1. palladium diantimonide in Pnnm, No. 58, +2.4% uniaxial strain along [010], other dimensions held: PET-OMAD-S (machine-learned potential) lowest zone-centre optic mode frequency (negative when imaginary) 67.82 cm⁻¹
2. KMnSe2 in I-4m2, No. 119, on the lattice of KMnTe2: r2SCAN meta-GGA (remark: doubtful: it relaxed to a cell whose proportions differ from the given one's by over 8%) lowest zone-centre optic mode frequency (negative when imaginary) 30.48 cm⁻¹
3. Cd2ZnO3 in Cc, No. 9, at 10 GPa: PET-MAD-S 1.6+D3(BJ) (machine-learned potential) lowest zone-centre optic mode frequency (negative when imaginary) 77.89 cm⁻¹
4. CuScS2 in I-42d, No. 122, on the lattice of CuInS2: HSE06 hybrid DFT lowest zone-centre optic mode frequency (negative when imaginary) 65.80 cm⁻¹
5. Sc2GaSn3 in I41/amd: PET-MAD-S 1.6 (machine-learned potential) lowest zone-centre optic mode frequency (negative when imaginary) 39.52 cm⁻¹
6. ZnSe in P3m1: DFT (PBEsol) lowest zone-centre optic mode frequency (negative when imaginary) 21.02 cm⁻¹
7. indium(I) selenide in P-3m1, No. 164: HSE06 hybrid DFT lowest zone-centre optic mode frequency (negative when imaginary) 77.10 cm⁻¹
8. RbScO2 in P6_3/mmc, No. 194, at 3 GPa: DFT (PBEsol) lowest zone-centre optic mode frequency (negative when imaginary) 74.87 cm⁻¹, mean electronic dielectric constant ε_∞ 4.154, n_∞ (orientational average) 2.038, Δn (n_e − n_o) -0.124
9. ZrMoV4 in F-43m, No. 216: HSE06 hybrid DFT lowest zone-centre optic mode frequency (negative when imaginary) 182.4 cm⁻¹
10. CoN in F-43m, -4.5% uniaxial strain along [110]: DFT (PBEsol) lowest zone-centre optic mode frequency (negative when imaginary) 624.4 cm⁻¹
11. Zr2FeRh in P4/mmm, No. 123: MACE-MPA-0 (machine-learned potential) lowest zone-centre optic mode frequency (negative when imaginary) 83.25 cm⁻¹
12. NaKSeO4 in I-4, No. 82: DFT (PBEsol) lowest zone-centre optic mode frequency (negative when imaginary) 55.61 cm⁻¹